Al1 Ge1 O5 Y1 [C2/c]
functional: r²SCAN
Y-site V$_{zz}$: 16.9 ×10²¹ V/m²
asymmetry parameter η of the Y EFG tensor: 0.45
Al-site V$_{zz}$: -4.21 ×10²¹ V/m²
asymmetry parameter η of the Al EFG tensor: 0.15
magnitude of the Al quadrupole coupling constant: 14.9 MHz
highest nuclear quadrupole resonance frequency of aluminum: 4.46 MHz

Sr4TiRuO8 [Cmmm]
functional: r²SCAN
Ti-site V$_{zz}$: -1.06 ×10²¹ V/m²
asymmetry parameter η of the Ti EFG tensor: 0.02
magnitude of the Ti quadrupole coupling constant: 6.33 MHz
highest nuclear quadrupole resonance frequency of titanium: 1.36 MHz
Ru-site V$_{zz}$: 15.0 ×10²¹ V/m²
asymmetry parameter η of the Ru EFG tensor: 0.00

Cr1 Ir9 Nb2 [P4/mmm]
functional: r²SCAN
Nb-site V$_{zz}$: -0.59 ×10²¹ V/m²
asymmetry parameter η of the Nb EFG tensor: 0.00
magnitude of the Nb quadrupole coupling constant: 4.55 MHz
highest nuclear quadrupole resonance frequency of niobium: 0.759 MHz
Cr-site V$_{zz}$: 0.95 ×10²¹ V/m²
asymmetry parameter η of the Cr EFG tensor: 0.00

CaAgBi [Pnma]
functional: r²SCAN+rVV10
Ca-site V$_{zz}$: 0.66 ×10²¹ V/m²
asymmetry parameter η of the Ca EFG tensor: 0.43
magnitude of the Ca quadrupole coupling constant: 0.649 MHz
highest nuclear quadrupole resonance frequency of calcium: 0.136 MHz
Ag-site V$_{zz}$: -1.93 ×10²¹ V/m²
asymmetry parameter η of the Ag EFG tensor: 0.47

LiCmMo$_{2}$O$_{8}$ [I-4]
functional: r²SCAN
Li-site V$_{zz}$: -0.033 ×10²¹ V/m²
asymmetry parameter η of the Li EFG tensor: 0.00
magnitude of the Li quadrupole coupling constant: 0.032 MHz
highest nuclear quadrupole resonance frequency of lithium: 0.016 MHz

Ac1 Bi1 H1 Li1 [P3m1]
functional: r²SCAN
Li-site V$_{zz}$: 0.02 ×10²¹ V/m²
asymmetry parameter η of the Li EFG tensor: 0.00
magnitude of the Li quadrupole coupling constant: 0.020 MHz
highest nuclear quadrupole resonance frequency of lithium: 0.010 MHz
Ac-site V$_{zz}$: 7.10 ×10²¹ V/m²
asymmetry parameter η of the Ac EFG tensor: 0.00

K2 Pu1 Se6 U2 [C2/m]
functional: r²SCAN+rVV10
K-site V$_{zz}$: -1.13 ×10²¹ V/m²
asymmetry parameter η of the K EFG tensor: 0.10
magnitude of the K quadrupole coupling constant: 1.64 MHz
highest nuclear quadrupole resonance frequency of potassium: 0.823 MHz

LiNiNpS3 [P21/m]
functional: r²SCAN
Li-site V$_{zz}$: 0.10 ×10²¹ V/m²
asymmetry parameter η of the Li EFG tensor: 0.28
magnitude of the Li quadrupole coupling constant: 0.093 MHz
highest nuclear quadrupole resonance frequency of lithium: 0.047 MHz
Ni-site V$_{zz}$: 3.68 ×10²¹ V/m²
asymmetry parameter η of the Ni EFG tensor: 0.84

Ca2 Ga1 Pd4 Sn3 [P-4m2]
functional: r²SCAN
Ca-site V$_{zz}$: 0.77 ×10²¹ V/m²
asymmetry parameter η of the Ca EFG tensor: 0.15
magnitude of the Ca quadrupole coupling constant: 0.756 MHz
highest nuclear quadrupole resonance frequency of calcium: 0.162 MHz
Ga-site V$_{zz}$: -2.69 ×10²¹ V/m²
asymmetry parameter η of the Ga EFG tensor: 0.00

Ca2 O8 Ta2 V1 [C2/c]
functional: r²SCAN+U
Ca-site V$_{zz}$: 4.39 ×10²¹ V/m²
asymmetry parameter η of the Ca EFG tensor: 0.74
magnitude of the Ca quadrupole coupling constant: 4.33 MHz
highest nuclear quadrupole resonance frequency of calcium: 0.873 MHz
Ta-site V$_{zz}$: 6.53 ×10²¹ V/m²
asymmetry parameter η of the Ta EFG tensor: 0.64

Mg8Ag6Sn [R-3]
functional: r²SCAN
Ag-site V$_{zz}$: 2.99 ×10²¹ V/m²
asymmetry parameter η of the Ag EFG tensor: 0.55
Sn-site V$_{zz}$: 9.68 ×10²¹ V/m²
asymmetry parameter η of the Sn EFG tensor: 0.00

Cd3 Se4 Te1 Zn2 [Imm2]
functional: r²SCAN+rVV10
Zn-site V$_{zz}$: -0.61 ×10²¹ V/m²
asymmetry parameter η of the Zn EFG tensor: 0.12
magnitude of the Zn quadrupole coupling constant: 1.81 MHz
highest nuclear quadrupole resonance frequency of zinc: 0.541 MHz
Te-site V$_{zz}$: -12.0 ×10²¹ V/m²
asymmetry parameter η of the Te EFG tensor: 0.27